Task: estimate the r²SCAN result for Mn2TmO5 (Pbam, #55).
Answer: unit cell volume (Z = 4) 337.9 Å³

Q: What does MACE-MPA-0 (machine-learned potential) give for CuBiS2 (Pnma)?
A: The unit cell volume is 361.5 Å³ and the number of atoms in the cell is 16.